Computed values

Compound	Space group	Case	Method	Remark	Result
AuBi₂As	R3m	-	r2SCAN+rVV10	-	EFG V_zz (As) 4.25 ×10²¹ V/m²; (V_xx − V_yy)/V_zz at the As site 0.00; absolute value of eQV_zz/h at the arsenic nucleus 32.0 MHz; highest As NQR frequency 16.0 MHz
lanthanum oxytelluride (La₂O₂Te)	I4/mmm	-	r²SCAN	-	C11 156 GPa; C12 40.0 GPa; C13 40.5 GPa; C33 106 GPa; C44 21.9 GPa; C66 52.1 GPa
KSn2Br5	I4/mcm	(100) surface	r2SCAN+rVV10	-	surface energy 0.25 J m-2
La₂Cu₃Ga₅	P-4m2	-	r²SCAN	-	unscreened free-carrier plasma energy ħω_p 4.77 eV; lowest plasmon excitation energy 13.54 eV; solar-weighted absorptance of an optically thick sample 41 %; visible transmittance T_vis at a film thickness of 10 nm 25 %; hyperbolic window width 0.00 eV; mean imaginary part of the interband dielectric function from 800 to 2500 nm 26
LiLa2NbO6	P21/c	at 300 K	r²SCAN	-	phonon thermal conductivity along the a axis 2.2 W/(m K); lattice thermal conductivity κ_l in the b direction 1.6 W/(m K); lattice part of the thermal conductivity along c 2.2 W/(m K)
BaAl₂(P₂O₇)₂	P-1	-	r²SCAN	-	wavenumber ν̃ of the most intense IR line 1094 cm^-1; integrated intensity of the strongest infrared absorption band 2221 km/mol; total integrated IR intensity 15406 km/mol; highest LO frequency of the IR-active modes 1314 cm^-1
CdGaAsS(11-20) surface	R3m	top layer CdGaAsS, then CdGaAsS, from the bulk band edges	HSE	-	surface electron affinity χ 4.28 eV
In2(CN2)3	R-3c	Mg on In's site	r2SCAN with HSE06 band edges	further charges may be stable	zero-phonon line for electron capture in charge state 0 2.51 eV; d_FC (electron capture, initial charge state 0) 0.67 eV; mean phonon energy E_ph for capture of an electron by the 0 charge state 60 meV; lower bound on the Huang–Rhys factor S for electron capture in charge state 0 11.3; classical electron capture barrier ΔE_b (initial charge 0) 1.25 eV; E_em (radiative e⁻ capture, initial charge 0) 1.84 eV